Task: estimate the HSE result for amorphous Al$_{0.45}$Si$_{0.39}$Sc$_{0.16}$O$_{1.695}$ (remark: a learned potential made the glass).
Answer: calculated gap with tail states 5.484 eV